DFT results

LaMnGaO5 [#55], temperature: 300, mass of: La, mass: 209.0 by Boltzmann equation in PET-OMat, on a structure that the potential relaxed and DFT didn't, with La's mass set to 209 → direction-averaged lattice thermal conductivity κ_lat at 300 K from the phonon BTE with a machine learning potential and one element's atomic mass altered 4.08 W/m-K, κL along the highest-κL direction with one element's mass modified (BTE, MLIP, 300 K) 4.60 W/m-K, smallest eigenvalue of κ_lat (MLIP, phonon BTE, T = 300 K, one element's mass altered) 3.79 W/m-K, ratio of maximum to minimum directional lattice thermal conductivity at 300 K from the Boltzmann transport equation with a machine learning potential and a modified atomic mass for one element 1.22, isotopically pure κ_lat at 300 K (orientational average, phonon BTE, machine-learned force field, mass substitution on one element) 4.09 W/m-K, mean relative phonon linewidth at 300 K (BTE, machine-learning potential, one element's mass changed) 2.37 %
HfGe2O6 [#136], temperature: 300, grain: 20, mass of: Hf, mass: 72.6 by Boltzmann equation in PET-MAD, on a structure that the potential relaxed and DFT didn't, with Hf's mass set to 72.6 → direction-averaged lattice thermal conductivity κ_lat at 300 K from the phonon BTE with a machine learning potential and one element's atomic mass altered 16.13 W/m-K, κL along the highest-κL direction with one element's mass modified (BTE, MLIP, 300 K) 19.84 W/m-K, smallest eigenvalue of κ_lat (MLIP, phonon BTE, T = 300 K, one element's mass altered) 14.28 W/m-K, ratio of maximum to minimum directional lattice thermal conductivity at 300 K from the Boltzmann transport equation with a machine learning potential and a modified atomic mass for one element 1.39, isotopically pure κ_lat at 300 K (orientational average, phonon BTE, machine-learned force field, mass substitution on one element) 16.42 W/m-K, mean relative phonon linewidth at 300 K (BTE, machine-learning potential, one element's mass changed) 1.50 %